{"compound": "NaCl-type SrTe", "method": "r2SCAN", "unit-cell volume (Z = 4) [Å³]": 302.2}
{"compound": "K₄IBrCl₂F₄", "space_group": "Amm2", "method": "PBEsol", "conventional cell volume (Z = 2) [Å³]": 565.5, "volume per atom [Å³]": 23.56}